{"formula": "monoclinic HfMo₂Nb₆", "sg": "C2/m", "xc": "PET-OMat-S (machine-learned potential)", "cell volume (Z = 2) [Å³]": 324.8}
{"formula": "hexagonal CsI₃V", "sg": "P6₃/mmc", "xc": "r2SCAN+U", "cell volume (10 atoms) [Å³]": 405.6, "volume per atom [Å³]": 40.56}
{"formula": "monoclinic InKS₂", "sg": "C2/c", "xc": "DFT (r2SCAN)", "cell volume (Z = 16) [Å³]": 1818}
{"formula": "monoclinic Cs₃O₃Sc", "sg": "C2/m", "xc": "DFT (r2SCAN)", "cell volume (28 atoms) [Å³]": 699.4}
{"formula": "orthorhombic AgMgS₄Zn₂", "sg": "Ama2", "xc": "PET-OMat-S (machine-learned potential)", "cell volume (32 atoms) [Å³]": 694.9}
{"formula": "monoclinic Co₃PdSi₈", "sg": "C2/m", "xc": "DFT (PBEsol)", "cell volume (24 atoms) [Å³]": 316.1, "volume per atom [Å³]": 13.17}
{"formula": "monoclinic CoNaO₃Rb", "sg": "C2/c", "xc": "r2SCAN+U", "cell volume [Å³]": 337.2, "number of atoms in the cell": 24}
{"formula": "tetragonal BaLiP", "sg": "P4/nmm", "xc": "DFT (r2SCAN)", "cell volume [Å³]": 147.5, "number of formula units Z": 2}
{"formula": "orthorhombic AlInO₃", "sg": "Imma", "xc": "SevenNet-l3i5 (machine-learned potential)", "cell volume (20 atoms) [Å³]": 205.8}
{"formula": "monoclinic GaP₂Sc₆Se₃", "sg": "C2/m", "xc": "DFT (r2SCAN)", "cell volume (Z = 2) [Å³]": 480.2}
{"formula": "tetragonal CoNi₁₂Sb₃", "sg": "P4/mmm", "xc": "DFT (r2SCAN)", "cell volume [Å³]": 193.6, "number of formula units Z": 1}
{"formula": "Sr4Hf3O10", "sg": "I4/mmm", "xc": "DFT (r2SCAN)", "cell volume (34 atoms) [Å³]": 492.4, "volume per atom [Å³]": 14.48}
{"formula": "tetragonal Sr-122", "sg": "I4/mmm", "xc": "MS2", "cell volume [Å³]": 192.2, "number of formula units Z": 2}
{"formula": "monoclinic Cd₂Cs₄GaSe₈V", "sg": "C2", "xc": "DFT (r2SCAN)", "cell volume [Å³]": 1148, "number of formula units Z": 2}
{"formula": "orthorhombic Nd₂O₄Pt", "sg": "Cmce", "xc": "DFT (r2SCAN)", "cell volume [Å³]": 409.4, "number of atoms in the cell": 28, "volume per atom [Å³]": 14.62}
{"formula": "tetragonal As₅Ga₄In", "sg": "I4̄m2", "xc": "GFN1-xTB (tight binding)", "cell volume [Å³]": 484.9, "number of formula units Z": 2}
{"formula": "monoclinic CNbV", "sg": "P2₁/m", "xc": "DFT (r2SCAN)", "cell volume (Z = 2) [Å³]": 75.34, "volume per atom [Å³]": 12.56}
{"formula": "La3Pb", "sg": "Pm-3m", "xc": "PBE+D3(BJ)", "cell volume (4 atoms) [Å³]": 125.1}
{"formula": "tetragonal BaCu₂O₂", "sg": "I4₁/amd", "xc": "MACE-MPA-0 (machine-learned potential)", "cell volume [Å³]": 337.6, "number of atoms in the cell": 20}
{"formula": "anatase titanium dioxide", "xc": "DFT (LDA)", "cell volume (Z = 4) [Å³]": 132.2, "volume per atom [Å³]": 11.02}
{"formula": "Pt8Cu3Ag", "sg": "P-4m2", "xc": "MACE-MPA-0 (machine-learned potential)", "cell volume (Z = 1) [Å³]": 200.6}
{"formula": "orthorhombic Hg₄SSeTe₂", "sg": "Amm2", "xc": "DFT (LDA)", "cell volume [Å³]": 479.3, "number of formula units Z": 2, "volume per atom [Å³]": 29.96}
{"formula": "rhombohedral CdMgPd₃Si", "sg": "R3m", "xc": "DFT (PBEsol)", "cell volume (hexagonal axes) [Å³]": 285.9, "number of atoms in the cell": 18}
{"formula": "ε1-copper germanide", "xc": "PET-OMAD-S (machine-learned potential)", "cell volume (Z = 2) [Å³]": 97.70}
{"formula": "tetragonal P₂Rh₂Y", "sg": "I4/mmm", "xc": "DFT (r2SCAN)", "cell volume [Å³]": 154.3, "number of formula units Z": 2, "volume per atom [Å³]": 15.43}
{"formula": "rhombohedral Bi₂Ga₂In₃P₃", "sg": "R3m", "xc": "DFT (PBEsol)", "cell volume (hexagonal axes, Z = 3) [Å³]": 811.2, "volume per atom [Å³]": 27.04}
{"formula": "trigonal GaI₂Y₂", "sg": "P3̄m1", "xc": "r2SCAN+rVV10", "cell volume (5 atoms) [Å³]": 159.3}
{"formula": "monoclinic AlAsGa₂InP₃", "sg": "Cm", "xc": "DFT (PBE)", "cell volume (32 atoms) [Å³]": 730.7, "volume per atom [Å³]": 22.83}
{"formula": "B2 cesium auride", "xc": "rev-vdW-DF2", "cell volume [Å³]": 76.24, "number of formula units Z": 1}
{"formula": "orthorhombic FrHO", "sg": "Cmc2₁", "xc": "DFT (PBEsol)", "cell volume [Å³]": 222.9, "number of formula units Z": 4}
{"formula": "Ti2Mn3Al", "sg": "P63/mmc", "xc": "DFT (r2SCAN)", "cell volume [Å³]": 175.7, "number of formula units Z": 2}
{"formula": "CePt2", "sg": "Fd-3m", "xc": "revPBE", "cell volume (Z = 8) [Å³]": 476.6, "volume per atom [Å³]": 19.86}